{"compound": "monoclinic Ca₃CuIrO₆", "space_group": "C2/c, #15", "method": "r2SCAN meta-GGA", "net magnetic moment μ [μ_B/atom]": 0.00}
{"compound": "TiVWCr", "space_group": "F-43m", "method": "r2SCAN meta-GGA", "R at λ = 450 nm [%]": 55, "R at λ = 550 nm [%]": 55, "R at λ = 633 nm [%]": 52, "R at λ = 650 nm [%]": 52}
{"compound": "hexagonal Ni₃Sn", "method": "r²SCAN+rVV10", "remark": "doubtful: it includes the strain energy of another functional's geometry", "formation energy per atom [eV per atom]": -0.17, "measured": "formation enthalpy -24.6 kcal/mol, or -0.267 eV/atom (MgCd3 type, 298 K)"}
{"compound": "ZrGe2", "space_group": "Cmcm", "method": "r2SCAN meta-GGA", "formation energy per atom [eV per atom]": -0.63}